| Compound | Space group | System | Theory | Result |
|---|---|---|---|---|
| BiSbSe$_3$ | R3m, no. 160 | isolated sheet, 2L | PBE+D3(BJ) | cleavage energy 0.41 J/m2 |
| In$_2$VO$_5$ | Pnma, no. 62 | - | r²SCAN | energy of formation -2.14 eV/atom |
| BiMoI$_4$Br$_2$ | C2, no. 5 | - | r²SCAN+rVV10 | energy above competing phases 77 meV/atom |
| CrGeNbO$_6$ | P4$_2$nm, no. 102 | - | r²SCAN+U | net moment 0.00 μB/atom |